Simulation summary

Within optB88-vdW, GeSiC2 (R3m) (+2% biaxial strain in the (0001) plane) is found to have a strain energy of 13.08 meV/atom and an average in-plane stress (tensile positive) of 8.428 GPa.
Within r2SCAN, InN (+3% biaxial strain in the (0001) plane) is found to have a strain energy of 21.05 meV/atom and an average in-plane stress (tensile positive) of 7.049 GPa.
zincblende CdS (+1.2% biaxial strain in the (001) plane) was studied in PET-OMAD-S (machine-learned potential), where its strain energy equals 0.953 meV/atom and its average in-plane stress (tensile positive) equals 0.520 GPa.
Fe6Co5Ni (Cmmm) (-0.5% biaxial strain in the (001) plane) was studied in EAM (force field), where its strain energy equals 0.202 meV/atom and its average in-plane stress (tensile positive) equals -0.566 GPa.
Within PBEsol, zincblende ZnO (+3% biaxial strain in the (111) plane, other dimensions held) is found to have a strain energy of 18.43 meV/atom and an average in-plane stress (tensile positive) of 9.042 GPa.
GaAlN2 (P4/mmm) (-3% uniaxial strain along [001]) was studied in LDA, where its strain energy equals 10.44 meV/atom and its uniaxial tensile stress (negative in compression) equals -12.86 GPa.
Within PBE, Cd3HgZn2Se6 (P3m1) (+1.5% biaxial strain in the (0001) plane) is found to have a strain energy of 2.869 meV/atom and an average in-plane stress (tensile positive) of 1.174 GPa.
Within PET-OMat-S (machine-learned potential), RbLaS2 (R-3m) (+2% biaxial strain in the (0001) plane, other dimensions held) is found to have a strain energy of 7.209 meV/atom and an average in-plane stress (tensile positive) of 1.786 GPa.
Fe3Ni2 (Fmmm) (-0.5% biaxial strain in the (001) plane) was studied in MACE-MPA-0 (machine-learned potential), where its strain energy equals 0.538 meV/atom and its average in-plane stress (tensile positive) equals -1.500 GPa.
Within GFN1-xTB (tight binding), GaAlP2 (P3m1) (-2% biaxial strain in the (0001) plane) is found to have a strain energy of 8.939 meV/atom and an average in-plane stress (tensile positive) of -3.410 GPa.
Within GFN1-xTB (tight binding), γ-Si3N4 (Fd-3m) (+0.8% biaxial strain in the (001) plane) is found to have a strain energy of 1.830 meV/atom and an average in-plane stress (tensile positive) of 4.009 GPa.
Within PBE, TiSi3C4 (P-4m2) (+2% biaxial strain in the (001) plane) is found to have a strain energy of 9.216 meV/atom and an average in-plane stress (tensile positive) of 6.646 GPa.
Within PET-OMAD-S (machine-learned potential), half-Heusler YNiSb (+2.4% biaxial strain in the (001) plane) is found to have a strain energy of 15.29 meV/atom and an average in-plane stress (tensile positive) of 4.725 GPa.
Within r2SCAN+SOC, LaAuGe (P6_3mc) (+1.5% biaxial strain in the (0001) plane) is found to have a strain energy of 5.266 meV/atom and an average in-plane stress (tensile positive) of 2.394 GPa.
MgO (-2.4% uniaxial strain along [111], other dimensions held) was studied in PET-OMat-S (machine-learned potential), where its strain energy equals 5.940 meV/atom and its uniaxial tensile stress (negative in compression) equals -8.331 GPa.
2H-SiC (P63mc) (+1.6% biaxial strain in the (11-20) plane, other dimensions held) was studied in GFN1-xTB (tight binding), where its strain energy equals 8.920 meV/atom and its average in-plane stress (tensile positive) equals 7.657 GPa.
SnPb2S3 (I4/mmm) (+0.75% uniaxial strain along [001]) was studied in AM05+SOC, where its strain energy equals 0.563 meV/atom and its uniaxial tensile stress (negative in compression) equals 0.976 GPa.
GeSi3 (Fmm2) (-1% biaxial strain in the (100) plane) was studied in PET-MAD-S 1.6 (machine-learned potential), where its strain energy equals 2.149 meV/atom and its average in-plane stress (tensile positive) equals -1.573 GPa.
cubic perovskite CsCdF3 (Pm-3m) (+2% biaxial strain in the (001) plane) was studied in PET-OMat-S (machine-learned potential), where its strain energy equals 4.485 meV/atom and its average in-plane stress (tensile positive) equals 1.807 GPa.
C (R-3m) (-1.5% biaxial strain in the (0001) plane) was studied in LDA, where its strain energy equals 16.56 meV/atom and its average in-plane stress (tensile positive) equals -20.48 GPa.
vacancy-ordered double perovskite Cs2HfCl6 (+3% biaxial strain in the (110) plane, other dimensions held) was studied in PBEsol, where its strain energy equals 3.227 meV/atom and its average in-plane stress (tensile positive) equals 0.636 GPa.
Within PET-OMat-S (machine-learned potential), InAl2PAs2 (P3m1) (-2.25% uniaxial strain along [1-100]) is found to have a strain energy of 3.479 meV/atom and a uniaxial tensile stress (negative in compression) of -2.030 GPa.
MgZnO2 (P3m1) (+2% biaxial strain in the (0001) plane) was studied in PBE, where its strain energy equals 5.721 meV/atom and its average in-plane stress (tensile positive) equals 3.687 GPa.
Within PET-OMat-S (machine-learned potential), α-AlF3 (R-3c) (-3% biaxial strain in the (0001) plane) is found to have a strain energy of 3.992 meV/atom and an average in-plane stress (tensile positive) of -1.874 GPa.